Computed values

Within LDA, Ba2SrSnO (space group P4/mmm) is found to have a unit-cell volume (5 atoms) of 144.9 Å³.

Within PET-OMat-S (machine-learned potential), Ag3TaSe4 (space group P-43m) is found to have a cell volume (8 atoms) of 247.2 Å³.

Within PET-OMAD-S (machine-learned potential), Mg2CdHgTe4 (space group I-4) is found to have a unit cell volume (16 atoms) of 541.8 Å³.

Within r2SCAN, AgCuAl2S2Te2 (space group C2) is found to have a unit cell volume of 385.2 Å³, a number of atoms in the cell of 16 and a volume per atom of 24.07 Å³.

Cu2Te3 (space group C2/m) was studied in vdW-DF-cx, where its unit cell volume (20 atoms) equals 451.0 Å³ and its volume per atom equals 22.55 Å³.

Within MACE-MPA-0 (machine-learned potential), In4AlGaP4Sb2 (space group P1) is found to have a unit cell volume of 325.9 Å³ and a number of atoms in the cell of 12.

TaAg2Ga3 (space group P4mm) was studied in SOGGA11, where its cell volume equals 108.7 Å³ and its number of formula units Z equals 1.

Within PBE, InGaN2 (space group R3m) is found to have a conventional cell volume (hexagonal axes) of 166.9 Å³ and a number of formula units Z of 3.

Within PBE, BaSn3 (space group Pm-3m) is found to have a volume of the unit cell of 123.9 Å³, a number of atoms in the cell of 4 and a volume per atom of 30.98 Å³.

Within r2SCAN+rVV10, Be2SiS4 (space group I-4) is found to have a conventional cell volume (14 atoms) of 234.2 Å³.

HgScI3 (space group C2/m) was studied in r2SCAN+rVV10, where its volume of the conventional unit cell (20 atoms) equals 821.2 Å³ and its volume per atom equals 41.06 Å³.

Cr4Al3 (space group I4/mmm) was studied in PBEsol, where its unit-cell volume equals 175.7 Å³ and its number of formula units Z equals 2.

BaAu2NbS4 (space group P-1) was studied in r2SCAN, where its unit cell volume equals 1586 Å³ and its number of atoms in the cell equals 64.

Within PET-OMat-S (machine-learned potential), SnZnSSe (space group P3m1) is found to have a unit cell volume of 114.6 Å³, a number of formula units Z of 1 and a volume per atom of 28.66 Å³.

Within MACE-MPA-0 (machine-learned potential), HgMg4S3Se2 (space group R3m) is found to have a cell volume (hexagonal axes) of 767.1 Å³ and a number of atoms in the cell of 30.

GaAl4N5 (space group I-4) was studied in HSE06, where its conventional cell volume equals 211.7 Å³ and its number of formula units Z equals 2.